Calculated properties

When LaSiAsP2 (space group Pna21) is calculated with r2SCAN, the total spin moment is 0.00 μB/formula unit. When Ga7ZnMo2 (space group R-3m) is calculated with r2SCAN (remark: the magnetic order is undecided), the total spin moment is 0.43 μB/formula unit. When CoVSrAs2 (space group I-4m2) is calculated with r2SCAN, the total spin moment is 0.00 μB/formula unit. We ran r2SCAN on Au3Y3Sb4 (space group I-43d) and found that its total spin moment is 0.00 μB/formula unit. When YCBr (space group C2/m) is calculated with optB86b-vdW, the total spin moment is 0.00 μB/formula unit. We ran r2SCAN on HgRbI3 (space group P-1) and found that its total spin moment is 0.00 μB/formula unit. When Pt2TmSi2 (space group P4/nmm) is calculated with PBE (remark: 4f moments left out), the total spin moment is 0.00 μB/formula unit. We ran r2SCAN+rVV10 on Ga8Ba9C48 (space group P-6m2) and found that its total spin moment is 0.00 μB/formula unit.